r2SCAN+U run on Li2MnRh2O5 in P3m1, No. 156 finished: magnetisation with non-collinear order allowed = 0.00 T, net magnetization per magnetic atom after relaxation of the spin directions = 0.00 μ_B